{"formula": "TaTi3Sb2P2", "sg": "P3m1", "xc": "PET-OMat-S (machine-learned potential)", "unit-cell volume [Å³]": 146.6, "number of atoms in the cell": 8, "volume per atom [Å³]": 18.32}